Computed values

Q: What does G0W0 from r2SCAN, with spin-orbit coupling where it matters, averaged at 300 K, over all directions give for NbBO4 (I41/amd)?
A: The mean electron mass by G0W0 is 4.61 mₑ.